{"formula": "CdHgMg₄S₂Te₃Se", "sg": "Cm, monoclinic", "case": "superlattice period 2 + 2", "xc": "DFT-PBEsol", "average electron effective mass [mₑ]": 0.10}